Compound	Space group	Functional	Result	observed
Y2Rh3CuGa4	P-4m2, no. 115	r2SCAN	E_hull 62 meV atom⁻¹; cohesive energy Ec 4.72 eV per atom; total density of states (TDOS) at EF 0.60 per eV per atom; Sommerfeld parameter γ from the bare DOS at EF 14.2 mJ/(mol K²); theoretical density 7.89 g/cm3	-
Ge4Te2SeS	Fmm2	r2SCAN+rVV10	E_hull 100 meV atom⁻¹; cohesive energy Ec 3.45 eV per atom; total density of states (TDOS) at EF 0.004 per eV per atom; Sommerfeld parameter γ from the bare DOS at EF 0.072 mJ/(mol K²); theoretical density 5.52 g/cm3; E_form (SOC) -0.065 eV per atom	-
half-Heusler UNiSn	-	r2SCAN	E_hull 0.0 meV atom⁻¹; cohesive energy Ec 4.83 eV per atom; total density of states (TDOS) at EF 0.17 per eV per atom; Sommerfeld parameter γ from the bare DOS at EF 1.20 mJ/(mol K²); theoretical density 10.5 g/cm3; E_form (SOC) -0.387 eV per atom	Sommerfeld coefficient = 20.01 mJ/(mol K²) (MgAgAs type, low-temperature C/T, lowest T or extrapolated to 0 K)
Mg17AgAl11	Cm, no. 8	r2SCAN	E_hull 1 meV atom⁻¹; cohesive energy Ec 2.50 eV per atom; total density of states (TDOS) at EF 0.32 per eV per atom; Sommerfeld parameter γ from the bare DOS at EF 22.0 mJ/(mol K²); theoretical density 2.39 g/cm3	-